We ran r2SCAN on LaOs3IrAs12 [R-3] and found that its unit cell volume (hexagonal axes, Z = 3) is 944.5 Å³.

We ran r2SCAN on Ag2BaF4 [P4/mmm] and found that its unit cell volume is 135.0 Å³ and its number of formula units Z is 1.

We ran PBEsol on ordered Hg0.5Cd0.5O [R-3m] and found that its unit cell volume (hexagonal axes, 12 atoms) is 195.0 Å³.

We ran PBEsol on Sc4Rh7Si6 [Im-3m] and found that its unit cell volume is 502.9 Å³ and its number of atoms in the cell is 34.

When β-Ge3N4 is calculated with r2SCAN, the unit cell volume (Z = 2) is 172.6 Å³.

We ran HSE06 on KMgSb [P4/nmm] and found that its unit cell volume (6 atoms) is 191.9 Å³.

When Li4SnS4 [I-42m] is calculated with HSE06, the unit cell volume is 392.2 Å³ and the number of formula units Z is 2.

We ran r2SCAN+U+rVV10 on Cs2MnCl4 [P21/m] and found that its unit cell volume is 465.2 Å³ and its number of formula units Z is 2.